Simulation summary

According to r2SCAN, harmonic, AgGaTeSe in I212121 (element: Ag) has a ZPVE (r²SCAN) of 23.1 meV/atom, a r²SCAN-calculated S_vib at 298 K of 173.2 J/(mol K), a r2SCAN Ag-projected mean phonon frequency ⟨ω⟩ of 73 cm^-1 and an Ag-sublattice mean force constant at the r2SCAN level of 45 N/m.
According to r2SCAN, harmonic, AgIn2SbTe2 in I-4m2 has a ZPVE (r²SCAN) of 19.4 meV/atom and a r²SCAN-calculated S_vib at 298 K of 283.8 J/(mol K).
At the r2SCAN, harmonic level, Cs15AgPd8I16Cl32 in Cm shows a ZPVE (r²SCAN) of 21.2 meV/atom and a r²SCAN-calculated S_vib at 298 K of 3456 J/(mol K).